Simulation summary

r2SCAN+rVV10 predicts that Br6Cd2Sr (C2/m) has an E_above_hull of 106 meV atom⁻¹, a cohesive energy per atom of 2.90 eV/atom and a volumetric mass density of 4.27 g/cm3. Meep, on r2SCAN with the gap of HSE06 gives ullmannite-type IrSbSe (P2_13) (gap: HSE06, wavelength: 365, period: 100, width: 30, height: 150) a wire grid polarizer contrast ratio at 365 nm of 50.7 dB and a wire-grid transmission for the passed polarisation at 365 nm of 53 %. r2SCAN meta-GGA gives As2Hf2O9 (C2/m) an E_above_hull of 0.0 meV atom⁻¹, a cohesive energy per atom of 5.88 eV/atom, a volumetric mass density of 5.93 g/cm3 and a formation energy with SOC of -2.489 eV/atom. r2SCAN+rVV10 predicts that melt-quenched amorphous Al0.4Ta0.37Zr0.18Si0.05O1.98 (remark: a learned potential made the glass) has a constant-volume specific heat (harmonic approximation, 500 K) of 0.502 kJ/(kg K) and a constant-volume specific heat (harmonic approximation, 600 K) of 0.524 kJ/(kg K). r2SCAN meta-GGA predicts that NbTi2 (P6/mmm) has a bulk modulus B of 125 GPa. r2SCAN meta-GGA gives Ag4LaMg3 (R-3m) a width of the photon-energy range with hyperbolic dispersion of 0.00 eV and an average interband ε₂ between 800 and 2500 nm of 45. r2SCAN meta-GGA gives Cd2K2O3 (P2_1/c) (at 300 K) a median free path of the heat carriers of 1.3 nm, a κ-weighted median phonon speed of 1.6 km s⁻¹ and a median phonon lifetime (heat-carrying modes) of 0.95 ps. r2SCAN meta-GGA gives CoGaNb6 (Pm-3) a density of states at the Fermi level of 1.00 per eV per atom. r2SCAN with HSE06 band edges predicts that Si on N's site in Ba(N3)2 (P21/m) (site 2e at 0.35 0.25 0.89) has a zero-phonon line (ZPL) for electron capture at q = 0 of 2.69 eV, a relaxation energy for electron capture in charge state 0 of 1.06 eV, a mean phonon energy Eph for capture of an electron by the 0 charge state of 54 meV, a classical activation energy for non-radiative electron capture by a centre of charge 0 of 0.63 eV, a photoluminescence peak energy for radiative recombination of a conduction-band electron with the defect in charge state 0 of 1.63 eV and an emission FWHM at 300 K for electron capture in charge state 0 of 0.64 eV. r2SCAN meta-GGA gives CrO4Pd (Cmmm) (at 300 K) a median group velocity of heat-carrying phonons along the direction of highest thermal conductivity of 3.6 km s⁻¹ and a median lifetime of the phonons responsible for heat conduction along the easiest heat-flow direction of 9.3 ps. r2SCAN meta-GGA predicts that CuGa (C2/m) has a Cu 3d PDOS at EF (states/eV/Cu atom) of 0.063, a Ga 4s PDOS at EF (states/eV/Ga atom) of 0.060 and a Ga 4p PDOS at EF (states/eV/Ga atom) of 0.22. r2SCAN meta-GGA gives Na2O6OsSr (P2_1/c) a ⟨V_Bader⟩(Na) of 8.5 Å³, a ⟨V_Bader⟩(Sr) of 17.0 Å³, a ⟨V_Bader⟩(Os) of 8.8 Å³ and a ⟨V_Bader⟩(O) of 15.3 Å³. r2SCAN+U predicts that CrLaMnO8Sr3 (Amm2) has a magnetization M of 0.00 μ_B/atom. optB86b-vdW predicts that CaIn2Pt (Cmcm) has a heat of formation of -0.72 eV/atom. HLE16 gives NaCdPO4 (I-4) a computed energy band gap of 4.94 eV. r2SCAN+rVV10 gives Ge4Ni3Pd (Cc) a computed energy band gap of 0.00 eV. DD-RSH-CAM gives interstitial F in ZnInGaO4 (R3m) (remark: further charges may be stable) a zero-phonon line (ZPL) for electron capture at q = 0 of 2.15 eV and a relaxation energy for electron capture in charge state 0 of 2.55 eV. r2SCAN+rVV10 shifted to the HSE06 gap gives AtBiRaSr (R3m) a long-wavelength limit of the optical refractive index n∞ of 2.67, an ion-clamped dielectric constant of 7.12, a RI at 589 nm of 3.09, a birefringence Δn at long wavelengths of 0.040, a Δn(589 nm) of 0.094 and a direct optical absorption onset E_onset at 1 μm⁻¹ of 1.27 eV. PET-OMAD-S (machine-learned potential) gives Ba3Cu6Ge2Si (C2/c) a heat of formation of -0.26 eV/atom. r2SCAN+rVV10 with HSE06 band edges predicts that N on O's site in Pb2O3 (R-3) (in equilibrium with the phases into which the crystal would decompose) (remark: further charges may be stable) has a formation energy (EF = Eg/2) of 4.71 eV. revTPSS gives ClO3RbU (P2_1/m) a computed smallest valence-to-conduction band gap at the same k-point of 1.877 eV. r2SCAN+rVV10 gives Ac2NpRb3Se6 (C2/m) a mn* at 7° to the bc-plane normal of 0.51 m0, an effective mass of electrons along the crystallographic b axis of 0.67 m0 and an effective electron mass at 7° to the c direction of 0.71 m0. r2SCAN meta-GGA predicts that Ga4La3 (Immm) has a bulk modulus B of 56 GPa. DFT (PBEsol) predicts that the (10-10) surface of CrFe3Sb4 (P-3m1) (3.4 Å film) has an average nearest-neighbor distance of 2.506 angstrom, a slab thickness between the outermost nuclei of 2.691 angstrom and a minimum distance between any two atoms of 2.373 angstrom. r2SCAN with HSE06 band edges gives Ba on K's site in K2AgSb3O9 (Pn-3) (in the growth that favours it most) (remark: further charges may be stable) a formation energy E_f of the defect with charge 0 for a Fermi level at the top of the valence band of 2.40 eV. r2SCAN+rVV10 gives Cl6NpTl3 (P2_1/c) an E_above_hull of 37 meV atom⁻¹, a cohesive energy per atom of 3.69 eV/atom, a volumetric mass density of 5.62 g/cm3 and a formation energy with SOC of -1.626 eV/atom. r2SCAN meta-GGA gives Rh2Sn(001) surface (Pnma) (terminated by Rh over Sn) a change in distance of the outermost Rh atoms from the slab midplane on relaxation of -0.18 angstrom. r2SCAN meta-GGA predicts that N3Y2Zn3Zr4 (C2/c) has a mean Bader charge on yttrium atoms of 1.64 e, a mean Bader charge on zirconium atoms of 1.51 e, a mean Bader charge on zinc atoms of -1.15 e and a mean Bader charge on nitrogen atoms of -1.95 e. r2SCAN meta-GGA predicts that Al2MnRh (P4/mmm) has a bulk modulus B of 131 GPa. r2SCAN+rVV10 predicts that P3121 GeO2(10-11) on I23 Bi12GeO20(100) has a minimum distance across the interface d_min of 1.73 angstrom. r2SCAN meta-GGA gives CuAl2-type BCr2(332) surface (no spin) an electron work function of 4.70 eV. As measured, BCr2 (phase not stated) has a work function of 2.46 eV (thermionic emission). r2SCAN+rVV10 gives GeSb2Te4 (R3m) a phonon contribution to the Helmholtz free energy (T = 50 K) of 16 meV atom⁻¹, a phonon contribution to the Helmholtz free energy (T = 100 K) of 8 meV atom⁻¹, a phonon contribution to the Helmholtz free energy (T = 200 K) of -24 meV atom⁻¹, a phonon contribution to the Helmholtz free energy (T = 298 K) of -67 meV atom⁻¹, a phonon contribution to the Helmholtz free energy (T = 600 K) of -245 meV atom⁻¹ and a phonon contribution to the Helmholtz free energy (T = 1000 K) of -541 meV atom⁻¹.